NiAs-type magnesium selenide, Li<sub>Mg</sub> | r²SCAN+rVV10, against HSE06's band edges | acceptor transition level of the dopant relative to the valence-band maximum: 0.11 eV | min(E<sub>T</sub> − E<sub>V</sub>, E<sub>C</sub> − E<sub>T</sub>) for the deepest defect level: 0.11 eV